DFT results

* Mn14VCo in P4/mmm: MACE-MPA-0 (machine-learned potential) cell volume 181.9 Å³, number of atoms in the cell 16, volume per atom 11.37 Å³
* SnSiO4 in P63: optB88-vdW cell volume 228.3 Å³, number of formula units Z 2
* HfGeTe in P4/nmm: r²SCAN+rVV10 cell volume (Z = 2) 126.9 Å³
* In4AlAs4Sb in R3m: r²SCAN+rVV10+SOC cell volume (hexagonal axes) 846.6 Å³, number of atoms in the cell 30
* Ni2Ga3Bi2 in R-3m: DFT-PBE cell volume (hexagonal axes) 447.1 Å³, number of formula units Z 3
* MnFe4PdPt2 in Pmmm: MACE-MPA-0 (machine-learned potential) cell volume (8 atoms) 109.6 Å³
* SnS2 in Fdd2: DFT (LDA) (remark: doubtful: it relaxed to a cell whose proportions differ from the given one's by over 8%) cell volume 601.9 Å³, number of formula units Z 8
* Ta3MoAsP3 in Amm2: PET-OMAD-S (machine-learned potential) cell volume (16 atoms) 248.4 Å³, volume per atom 15.52 Å³
* BaAgPO4 in P-421m: SevenNet-0 (machine-learned potential) cell volume (14 atoms) 277.4 Å³
* GeSc2SeTe3 in Imm2: PET-OMat-S (machine-learned potential) cell volume 394.9 Å³, number of formula units Z 2, volume per atom 28.21 Å³
* ScMnGa in P4122: DFT-r2SCAN cell volume (12 atoms) 204.0 Å³
* ZnFeO3 in P-1: r²SCAN+U cell volume (Z = 2) 100.7 Å³